Computed values

Ni₈Al₂As (#71) was studied in DFT-r2SCAN, where its optical absorption per unit volume of a small spherical particle in water between 400 and 700 nm equals 22 μm²/μm³ and its optical absorption per unit volume of a small spherical particle in water between 700 and 1350 nm equals 4.8 μm²/μm³. Within DFT-r2SCAN, Li3B7O12 (P-1) is found to have a shear modulus of 38.8 GPa, an elastic modulus (E) of 96.9 GPa, a Poisson's ratio of 0.25, a D_calc of 2.32 g/cc, a bulk modulus of 56.7 GPa and a universal anisotropy factor A_U of 2.8.